Calculated properties

compound & space group & theory & stabilization energy of the most stable spin configuration found, collinear or not, relative to the trial's own configuration [meV per magnetic atom] & energy gain of noncollinear order at fixed geometry [meV per magnetic atom] & angle between moments on the nearest non-collinearly aligned neighbours [deg] & E(lowest collinear) − E(noncollinear) [meV per magnetic atom] & energy gain of noncoplanar order over the lowest coplanar or collinear state [meV per magnetic atom] & net magnetization after relaxing the spin orientations [T] \\
\hline
Rh₃GaFeCu₃O₉ & P3m1, No. 156 & r2SCAN+U & 26.6 & 26.1 & 120 & 22.1 & 0.0 & 0.00 \\